Computed values

Compound & Space group & Case & Functional & Remark & Result \\
\hline
NaGe$_{3}$P$_{3}$ & Pmc2$_{1}$, no. 26 & hole-type charge carriers & HSE06 + SOC & - & Seebeck coefficient at 300 K and a carrier concentration of 1e+18 cm⁻³ 586 μV K⁻¹; Seebeck coefficient at 300 K and a carrier concentration of 1e+19 cm⁻³ 388 μV K⁻¹; Seebeck coefficient at 300 K and a carrier concentration of 1e+20 cm⁻³ 197 μV K⁻¹; Seebeck coefficient at 300 K and a carrier concentration of 1e+21 cm⁻³ 49 μV K⁻¹ \\
4H-SiC & - & nearest-neighbor B$_\text{C}$–O$_\text{i}$ pair & HSE06 & - & metastable ε(0/+) − E$_{v}$ 1.87 eV; metastable E$_{c}$ − ε(0/+) 1.27 eV; metastable ε(−/0) − E$_{v}$ 1.78 eV; metastable E$_{c}$ − ε(−/0) 1.36 eV \\
Mn$_{3}$Fe$_{2}$V(PO$_{4}$)$_{6}$ & P1, no. 1 & - & HSE06 & - & largest magnitude of the magnetisation integrated over one Fe-centred atomic sphere 3.48 Bohr magnetons; largest magnitude of the magnetisation integrated over one Mn-centred atomic sphere 3.31 Bohr magnetons; largest magnitude of the magnetisation integrated over one V-centred atomic sphere 0.80 Bohr magnetons \\
Ni$_{4}$Pt$_{5}$Cu intermetallic & P4/mmm, no. 123 & - & MACE-MPA-0 (machine-learned potential) & - & E$_{form}$ -0.10 eV per atom \\
Nb$_{6}$MoPt intermetallic & I4/mmm, no. 139 & - & r2SCAN & - & bare intraband plasma frequency ħω_p 4.95 eV; unscreened plasma energy (minimum over polarisation directions) 4.34 eV; lowest plasmon excitation energy 11.99 eV; localized surface plasmon resonance quality factor −ε$_{1}$/ε$_{2}$ at 633 nm 0.33; fraction of incident sunlight absorbed by an opaque specimen 32 %; luminous transmittance of a 10 nm thick film 16 % \\
α-HfNBr & - & n-type carriers & r²SCAN + SOC & - & highest power factor normalised by the relaxation time at 300 K 6.7 ×10¹⁰ W/(m K² s); highest power factor normalised by the relaxation time at 600 K 13 ×10¹⁰ W/(m K² s); highest power factor normalised by the relaxation time at 900 K 18 ×10¹⁰ W/(m K² s) \\
chalcopyrite AgGaSe$_{2}$ & - & point defect Si$_\text{Ga}$ & DD-RSH-CAM & further charges may be stable & ε(0/+) − E$_{v}$ 1.85 eV; E$_{c}$ − ε(0/+) 0.01 eV \\
zinc indium tin phosphide (ZnIn$_{2}$SnP$_{4}$) & I$\bar{4}$, no. 82 & (101) slab & r2SCAN & - & surface energy per unit area 0.89 J/m2 \\
AgGa$_{2}$Al$_{6}$ intermetallic & C2/c, no. 15 & - & r2SCAN & - & Ag 4d partial density of states at the Fermi level per eV per Ag atom 0.067; Ga 4s partial density of states at the Fermi level per eV per Ga atom 0.11; Ga 4p partial density of states at the Fermi level per eV per Ga atom 0.25; Al 3p partial density of states at the Fermi level per eV per Al atom 0.24 \\
Mg3WN4 & Pmn21 & Al on Mg's site, site 4b at 0.25 0.33 0.5, in the growth that favours it most & r²SCAN with HSE06 band edges & further charges may be stable & formation energy (charge +1, Fermi level at VBM) -1.87 eV; formation energy (charge 0, Fermi level at VBM) 1.87 eV; formation energy (charge -1, Fermi level at VBM) 6.99 eV \\
Ti2Co2Ir2ZnIn & P-4m2 & - & r2SCAN & - & elastic tensor component C$_{11}$ 318 GPa; elastic tensor component C$_{12}$ 88.3 GPa; elastic tensor component C$_{13}$ 166 GPa; elastic tensor component C$_{33}$ 246 GPa; elastic tensor component C$_{44}$ 107 GPa; elastic tensor component C$_{66}$ 41.4 GPa \\
gallium arsenide (GaAs) & - & point defect Au$_\text{Ga}$ & DD-RSH-CAM & further charges may be stable & zero-phonon line (ZPL) for hole capture at q = -2 0.97 eV; Franck-Condon shift d$_{FC}$ for capture of a hole by a center of charge -2 0.14 eV; average phonon energy for hole capture in charge state -2 25 meV; lower limit of the Huang-Rhys parameter for hole capture at q = -2 5.6; classical barrier height E$_{b}$ for nonradiative h⁺ capture at q = -2 1.26 eV; emission peak energy for radiative hole capture in charge state -2 0.83 eV \\